Computed values

| Compound | Symmetry | Functional | Volume [Å³ per atom] |
|---|---|---|---|
| ScMn2TlSe4 | P-3m1 | r2SCAN meta-GGA | 25.7 |